When MnIrP8 (space group P-1) is calculated with PBEsol, the computed least direct gap is 0.33 eV.